First-principles data

With DFT (PBEsol), we obtain for trigonal Ba2ZrTiSe6 (P-3m1) a volume of the conventional unit cell of 260.9 Å³ and a number of formula units Z of 1.
With r2SCAN+U, we obtain for Li3MnCrO5 (C2/m) a volume of the conventional unit cell (Z = 4) of 338.0 Å³.